According to HISS+SOC, AlCu2Ba (No. 12) has a volume of the unit cell of 187.7 Å³ and a number of atoms in the cell of 8.
According to HSE06 hybrid DFT, ZnPd2Mg6 (No. 164) has a volume of the unit cell (9 atoms) of 162.3 Å³.
At the r2SCAN meta-GGA level, Sc8B2C3 (No. 166) shows a volume of the unit cell (hexagonal axes) of 644.3 Å³ and a number of formula units Z of 3.
At the PBE0 level, Ba9Si12O15(CN2)6N8 (P1) shows a volume of the unit cell of 964.7 Å³, a number of atoms in the cell of 62 and a volume per atom of 15.56 Å³.
According to HISS, Ir6FeW (No. 123) has a volume of the unit cell of 111.4 Å³ and a number of atoms in the cell of 8.
According to SevenNet-l3i5 (machine-learned potential), Bi2CdHf6 (No. 189) (remark: doubtful: it relaxed to a cell whose proportions differ from the given one's by over 8%) has a volume of the unit cell (9 atoms) of 203.9 Å³.
According to r2SCAN+rVV10, W3Si4As2 (No. 139) has a volume of the unit cell of 274.9 Å³ and a number of atoms in the cell of 18.
At the r2SCAN meta-GGA level, Sn2Zn2Ba (No. 129) shows a volume of the unit cell (10 atoms) of 255.9 Å³ and a volume per atom of 25.59 Å³.